r²SCAN+U gives Ca1 Co3 O12 Rh4 in Im-3 an energy above hull of 64 meV/atom, a states at Fermi level of 0.49 per eV per atom, an unenhanced Sommerfeld coefficient of 23.0 mJ/(mol K²) and a density of 6.71 g/cm³.
r²SCAN gives YPt2CuAl in I-4m2 an energy above hull of 86 meV/atom, a cohesive energy of 5.53 eV/atom, a states at Fermi level of 0.40 per eV per atom, an unenhanced Sommerfeld coefficient of 4.75 mJ/(mol K²), a density of 10.68 g/cm³ and a formation energy with spin-orbit coupling of -0.916 eV/atom.
r²SCAN gives Ca4 Pd5 Y1 in P4/mmm an energy above hull of 3 meV/atom, a cohesive energy of 4.02 eV/atom, a states at Fermi level of 0.35 per eV per atom, an unenhanced Sommerfeld coefficient of 8.3 mJ/(mol K²) and a density of 6.01 g/cm³.
r²SCAN predicts that LaCu2Au10 in Fmmm has an energy above hull of 9 meV/atom, a cohesive energy of 3.81 eV/atom, a states at Fermi level of 0.31 per eV per atom, an unenhanced Sommerfeld coefficient of 9.5 mJ/(mol K²), a density of 15.65 g/cm³ and a formation energy with spin-orbit coupling of -0.276 eV/atom.
r²SCAN predicts that Ti2Ni2Ga in P4/mbm has an energy above hull of 7 meV/atom, a cohesive energy of 4.81 eV/atom, a states at Fermi level of 0.52 per eV per atom, an unenhanced Sommerfeld coefficient of 6.10 mJ/(mol K²) and a density of 6.88 g/cm³.
r²SCAN+rVV10 gives P3 Se8 Ta2 in Pbam an energy above hull of 119 meV/atom, a cohesive energy of 4.14 eV/atom, a states at Fermi level of 0.29 per eV per atom, an unenhanced Sommerfeld coefficient of 8.8 mJ/(mol K²), a density of 5.99 g/cm³ and a formation energy with spin-orbit coupling of -0.372 eV/atom.
r²SCAN predicts that Cr1 Fe2 Rh1 in I4/mmm has an energy above hull of 102 meV/atom, a cohesive energy of 4.61 eV/atom, a states at Fermi level of 0.75 per eV per atom, an unenhanced Sommerfeld coefficient of 7.08 mJ/(mol K²) and a density of 8.53 g/cm³.
r²SCAN gives Pt4 Rh9 Ti11 in Cmmm an energy above hull of 54 meV/atom, a cohesive energy of 5.98 eV/atom, a states at Fermi level of 0.51 per eV per atom, an unenhanced Sommerfeld coefficient of 28.8 mJ/(mol K²), a density of 10.32 g/cm³ and a formation energy with spin-orbit coupling of -0.837 eV/atom.